DFT results

| crystal | symmetry | theory | calculated optical absorption onset relative to Eg [eV] | direct absorption onset at α = 10 μm⁻¹ [eV] | coefficient of direct absorption for 589 nm light [per μm] | ideal solar cell efficiency for a 0.5 μm thick absorber with direct absorption only [%] |
|---|---|---|---|---|---|---|
| SnSb3As | Cc | r2SCAN+rVV10 shifted to the HSE06 gap | 0.33 | 1.28 | 51 | 13.0 |
| monoclinic K₂ScNpTe₄ | P2/m, #10 | r2SCAN+rVV10 shifted to the HSE06 gap | 0.02 | 2.11 | 9.9 | 27.3 |
| tetragonal SrRuO₄ | I4₁/amd, #141 | r2SCAN shifted to the HSE06 gap | 0.18 | 2.77 | 0.00 | 7.6 |
| monoclinic Cs₂BaUSe₄ | P2/m, #10 | r2SCAN+rVV10 shifted to the HSE06 gap | 0.33 | 3.29 | 0.00 | 8.4 |
| trigonal CaLaNpO₆ | P-31c, #163 | r2SCAN shifted to the HSE06 gap + spin-orbit coupling | 0.06 | 4.22 | 0.00 | 6.7 |
| Li2ScNpCl8 | P2/m | r2SCAN+rVV10 shifted to the HSE06 gap | 0.24 | 2.97 | 0.00 | 4.6 |
| rhombohedral CsPuSe₂ | R-3m, #166 | r2SCAN+rVV10 shifted to the HSE06 gap | 0.72 | 2.64 | 0.00 | 10.4 |
| monoclinic Cu₂HfSe₃ | P2₁/m, #11 | r2SCAN+rVV10 shifted to the HSE06 gap | 0.05 | 1.98 | 13 | 28.4 |